[r²SCAN] Hf4CuGe4 (C2/m): nearest neighbours (Cu–Ge) = 2.43 Å, nearest neighbours (Ge–Ge) = 2.57 Å, nearest neighbours (Hf–Ge) = 2.65 Å
[r²SCAN] NiFe2Ti3 (P4/mmm, tetragonal): nearest neighbours (Ti–Fe) = 2.54 Å, nearest neighbours (Ti–Ni) = 2.61 Å
[r2SCAN+rVV10] BeHg2Te3 (Cmc2_1, orthorhombic): nearest neighbours (Be–Te) = 2.43 Å, nearest neighbours (Hg–Te) = 2.82 Å
[r2SCAN+rVV10] ReHgK2Cl8 (P2/m, monoclinic): nearest neighbours (Hg–Cl) = 2.34 Å, nearest neighbours (Re–Cl) = 2.35 Å, nearest neighbours (K–Cl) = 3.00 Å
[r²SCAN] GaRuLa2 (P2_1/m, monoclinic): nearest neighbours (Ru–Ga) = 2.64 Å, nearest neighbours (La–Ru) = 2.84 Å
[r²SCAN] SnAg2Ca3 (P-3m1, trigonal): nearest neighbours (Ca–Ag) = 3.20 Å, nearest neighbours (Ca–Sn) = 3.22 Å
[r²SCAN] Ga5In4 (I4/mmm, tetragonal): nearest neighbours (Ga–Ga) = 2.82 Å, nearest neighbours (In–Ga) = 2.90 Å
[r²SCAN] CrHoB4 (Pbam, orthorhombic): nearest neighbours (B–B) = 1.72 Å, nearest neighbours (Cr–B) = 2.27 Å, nearest neighbours (Ho–B) = 2.61 Å
[r²SCAN] BaCuIn4 (Cmcm): nearest neighbours (Cu–In) = 2.65 Å, nearest neighbours (In–In) = 2.96 Å, nearest neighbours (Ba–In) = 3.43 Å
[r²SCAN] La (P6/mmm, hexagonal): nearest neighbours (La–La) = 3.45 Å
[r²SCAN] Zn2Rh4CoTi (P4/mmm, tetragonal): nearest neighbours (Co–Rh) = 2.58 Å, nearest neighbours (Rh–Zn) = 2.58 Å, nearest neighbours (Ti–Rh) = 2.61 Å
[r2SCAN+U+rVV10] WP5O15 (P2_1/m, monoclinic): nearest neighbours (P–O) = 1.44 Å, nearest neighbours (W–O) = 1.86 Å